* Al2CrCl8 (Pca21): r²SCAN+U+rVV10 energy above hull (E_hull) 21 meV per atom, calculated density 2.30 g/cm^3
* Na2LiI3 (Immm): r²SCAN+rVV10 energy above hull (E_hull) 10 meV per atom, E_coh 2.80 eV/atom, calculated density 3.91 g/cm^3, formation energy per atom including spin-orbit coupling -1.412 eV/atom
* TlTbS2 (No. 166): r²SCAN+rVV10 (remark: 4f levels left out) energy above hull (E_hull) 0.0 meV per atom, calculated density 6.85 g/cm^3, formation energy per atom including spin-orbit coupling -1.698 eV/atom
* SrBiO3 (No. 12): r2SCAN energy above hull (E_hull) 19 meV per atom, E_coh 4.50 eV/atom, calculated density 7.33 g/cm^3, formation energy per atom including spin-orbit coupling -1.878 eV/atom